Simulation summary

With r2SCAN+rVV10, we obtain for NaAlTe3 (Pnma) a ρ of 4.42 g/cc, an energy above the convex hull of competing phases of 12 meV/atom and a cohesion energy of 3.13 eV per atom.
Calculations on YAuZnAl2 (I4mm) with r2SCAN meta-GGA yield a ρ of 7.112 g/cc, a mean NN distance of 2.658 Å, a unit cell dimension a of 4.125 Å, a unit cell dimension c of 11.12 Å and an average Au-site bond length (5 nearest neighbors) of 2.554 Å.
With r2SCAN meta-GGA, we obtain for CuSbSe (Pmn2_1) a ρ of 6.84 g/cc, an energy above the convex hull of competing phases of 62 meV/atom, a cohesion energy of 3.09 eV per atom and a DOS(E_F) of 0.34 per eV per atom.
Calculations on hexagonal Sb2Te with vdW-DF3-opt2 yield a ρ of 6.45 g/cc and a DOS(E_F) of 0.06 per eV per atom.
Calculations on NaLi2Sb (R3m) with r2SCAN meta-GGA yield a ρ of 2.633 g/cc, a mean NN distance of 2.788 Å, a unit cell dimension a of 4.726 Å, a unit cell dimension c of 15.52 Å and an average Sb-site bond length (10 nearest neighbors) of 3.009 Å.
Calculations on CdSnSbAs (Cc) with r2SCAN meta-GGA yield a ρ of 5.63 g/cc, an energy above the convex hull of competing phases of 10 meV/atom, a cohesion energy of 2.56 eV per atom and a DOS(E_F) of 0.00 per eV per atom.
Calculations on Y2MgO4 (Pnma) with r2SCAN meta-GGA yield a ρ of 5.25 g/cc, an energy above the convex hull of competing phases of 155 meV/atom and a cohesion energy of 6.50 eV per atom.
With r2SCAN meta-GGA, we obtain for Cu10In4Ga5AlS20 (P1) a ρ of 4.48 g/cc, an energy above the convex hull of competing phases of 5 meV/atom and a cohesion energy of 3.84 eV per atom.
With r2SCAN meta-GGA, we obtain for MnV11N6H2 (Cm) a ρ of 6.17 g/cc and a DOS(E_F) of 0.54 per eV per atom.
With r2SCAN meta-GGA, we obtain for Sc6SiBi2 (P-62m) a ρ of 5.71 g/cc.
With r2SCAN meta-GGA, we obtain for Sr2CaGaN3 (P4/mmm) a ρ of 4.215 g/cc, a mean NN distance of 2.161 Å, a unit cell dimension a of 3.752 Å, a unit cell dimension c of 9.150 Å and an average Ga-site bond length (2 nearest neighbors) of 1.763 Å.
Calculations on BaCrMoTe4 (P1) with r2SCAN meta-GGA yield a ρ of 5.82 g/cc, an energy above the convex hull of competing phases of 82 meV/atom, a cohesion energy of 3.69 eV per atom and a DOS(E_F) of 0.24 per eV per atom.
Calculations on amorphous Ta75Ga25 oxide with r2SCAN+rVV10 (remark: a learned potential made the glass) yield a mass density of 7.104 g/cc, a Young's modulus of 89.018 GPa, a mean coordination of the cations of 5.359, a mean bond length of 1.948 Å and a ΔE_form of -2.815 eV per atom.
With r2SCAN meta-GGA, we obtain for Fe4Co3Al (Im-3m) a ρ of 7.51 g/cc, an energy above the convex hull of competing phases of 116 meV/atom, a cohesion energy of 4.69 eV per atom and a DOS(E_F) of 0.81 per eV per atom.
With r2SCAN meta-GGA, we obtain for MgAu2Zn2 (I4/mmm) (remark: elastically unstable) a ρ of 10.5 g/cc.
Calculations on CuAlTe2 (P-4m2) with r2SCAN meta-GGA yield a ρ of 5.24 g/cc, an energy above the convex hull of competing phases of 8 meV/atom and a cohesion energy of 3.42 eV per atom. Experimentally, CuAlTe2 (chalcopyrite, I-42d) has a density of 5.47 g/cm³ (298 K).
With r2SCAN meta-GGA, we obtain for MgAl4HfN6 (Cm) a ρ of 4.78 g/cc, an energy above the convex hull of competing phases of 91 meV/atom and a cohesion energy of 5.82 eV per atom.
With r2SCAN+rVV10, we obtain for BaCuScTe3 (Cmcm) a ρ of 6.01 g/cc, an energy above the convex hull of competing phases of -28 meV/atom and a cohesion energy of 4.38 eV per atom.
With r2SCAN meta-GGA, we obtain for NiCr2Te4 (Fd-3m) a ρ of 6.56 g/cc, an energy above the convex hull of competing phases of 32 meV/atom, a cohesion energy of 3.31 eV per atom and a DOS(E_F) of 0.60 per eV per atom.
Calculations on C14H10Br2HgN4S2 (C2/c) with r2SCAN+rVV10 yield a ρ of 2.53 g/cc.
Calculations on LaSbTe (P4/nmm) with DFT-LDA yield a ρ of 7.33 g/cc, an energy above the convex hull of competing phases of -92 meV/atom and a DOS(E_F) of 0.21 per eV per atom.
Calculations on CuSn2Bi3 (P4bm) with r2SCAN+rVV10 yield a ρ of 9.42 g/cc, an energy above the convex hull of competing phases of 103 meV/atom, a cohesion energy of 3.02 eV per atom and a DOS(E_F) of 0.45 per eV per atom.
Calculations on Mn3SnC (Pm-3m) with r2SCAN meta-GGA yield a ρ of 7.17 g/cc, an energy above the convex hull of competing phases of -27 meV/atom, a cohesion energy of 4.21 eV per atom and a DOS(E_F) of 0.77 per eV per atom.
With r2SCAN+rVV10, we obtain for Nb4SnTe (P4mm) a ρ of 8.49 g/cc, an energy above the convex hull of competing phases of 177 meV/atom, a cohesion energy of 5.63 eV per atom and a DOS(E_F) of 0.72 per eV per atom.
With r2SCAN meta-GGA, we obtain for Cr2Mn3Ga (P4/mmm) a ρ of 6.52 g/cc, an energy above the convex hull of competing phases of 57 meV/atom, a cohesion energy of 3.31 eV per atom and a DOS(E_F) of 0.63 per eV per atom.
With r2SCAN+rVV10, we obtain for Si0.92La0.08O0.518N0.962 glass (remark: a learned potential made the glass) a mass density of 3.27 g/cc.
Calculations on Mg2(CO3)F2 (C2/c) with r2SCAN+U yield a ρ of 3.09 g/cc.
Calculations on Y2Mn3Te3O18 (R32) with r2SCAN+rVV10 yield a ρ of 5.26 g/cc, an energy above the convex hull of competing phases of 17 meV/atom and a cohesion energy of 5.00 eV per atom.
Calculations on WNF (P21/c) with r2SCAN meta-GGA yield a ρ of 9.71 g/cc, an energy above the convex hull of competing phases of 128 meV/atom, a cohesion energy of 5.86 eV per atom and a DOS(E_F) of 0.27 per eV per atom.
Calculations on CsAuO2 (Cmcm) with r2SCAN meta-GGA yield a ρ of 6.09 g/cc and a cohesion energy of 3.34 eV per atom.
Calculations on Fe2Co2Pd5Au3 (Cm) with DFT (PBEsol) yield a ρ of 13.21 g/cc, a mean NN distance of 2.614 Å, a unit cell dimension a of 7.648 Å, a unit cell dimension b of 7.726 Å, a unit cell dimension c of 6.061 Å and a conventional-cell β of 108.4 °.
With r2SCAN+U, we obtain for MnTi2GeO6 (P-31m) a ρ of 4.24 g/cc and an energy above the convex hull of competing phases of 345 meV/atom.